Compound	Space group	Method	Total magnetic moment per atom [μB per atom]
TlCdRaH	P4/nmm	rev-vdW-DF2	0.00
Th2Te	P4/nmm	r2SCAN+rVV10	0.00
Zr4C3Se	R-3m	DFT (r2SCAN)	0.00
Ba2LuNbO6	I4/m	r2SCANh	0.00
HgTl2SiSe4	I-42m	r2SCAN+rVV10	0.00
beta-CsSiH3	-	r2SCAN+rVV10	0.00
Sb3S4Cl	P21/m	r2SCAN+rVV10	0.00
MnLi2Cl4	Cmmm	r2SCAN+rVV10	0.00